Computed values

crystal & theory & remark & result \\
\hline
I4/mmm In(101) on Pnnm OsP2(010) & r²SCAN+rVV10 with HSE06 band edges & this method failed a lab check: a barrier's change between two metals on one substrate & n-type barrier height 0.0575 eV; p-type barrier height 1.32 eV \\
Nb$_{3}$Te(111) [Pm$\bar{3}$n] on NiBr$_{2}$(0001) [R$\bar{3}$m] & r²SCAN+rVV10 with HSE06 band edges & this method failed a lab check: a barrier's change between two metals on one substrate & n-type barrier height 1.05 eV; p-type barrier height 2.23 eV \\
I4/mmm MoSi2(001) on F-43m YNiSb(100) & r²SCAN+rVV10 with HSE06 band edges & this method failed a lab check: a barrier's change between two metals on one substrate & n-type barrier height 0.174 eV; p-type barrier height 0.227 eV \\
amorphous La0.8Zr0.2O1.6 on GaN & r²SCAN with hybrid band edges & a learned potential made the glass; this method failed a lab check: barrier for electrons & CBO (La$_{0.8}$Zr$_{0.2}$O$_{1.6}$ relative to GaN) 1.88 eV \\
Ru$_{2}$Si/Si(111) Schottky contact, with segregated Mo & r²SCAN with HSE06 band edges & this method failed its lab check & n-type barrier height 0.63 eV; p-type barrier height 0.49 eV \\
ZrGa$_{2}$/AlN(0001) Schottky contact & r²SCAN with HSE06 band edges & this method failed its lab check & n-type barrier height 2.30 eV; p-type barrier height 3.31 eV \\
1L-InSe/W(110) & r²SCAN+rVV10 with HSE06 band edges & the sheet didn't stay whole; this method failed a lab check: a barrier's change between two contacts, against spectra & n-type barrier height 1.079 eV; p-type barrier height 1.333 eV \\
NbN/AlGaN$_{2}$(0001) Schottky contact & r²SCAN with HSE06 band edges & this method failed its lab check & n-type barrier height 1.80 eV; p-type barrier height 2.38 eV \\